First-principles data

compound & symmetry & system & method & remark & result & experiment \\
\hline
Y$_{3}$Fe$_{2}$Al$_{3}$O$_{12}$ garnet & - & compare: mixture & RPBE & - & band gap in RPBE 1.22 eV & - \\
zinc-blende boron phosphide & - & at p = 10 GPa & DFT-r2SCAN & - & calculated band gap 1.4 eV & BP (zinc blende, F-43m) at ambient pressure: band gap = 2.0 eV \\
BAs doped to 10^19.6 cm⁻³ with beryllium, grown at 900 °C in 10^−1 bar of hydrogen with the anion chemical potential a fraction 0.5 of the way from the anion-poor to the anion-rich limit, and subsequently annealed at 700 °C & - & - & r²SCAN & in holes, at the solubility limit & log10 of the doping limit per cm³ 19.52 & - \\
BaTiO$_{2}$F$_{2}$ & Cc, #9 & - & G0W0@r²SCAN & - & least direct gap by G0W0 from r2SCAN 5.67 eV; excess of the least direct gap over the band gap by G0W0 from r2SCAN 0.06 eV & - \\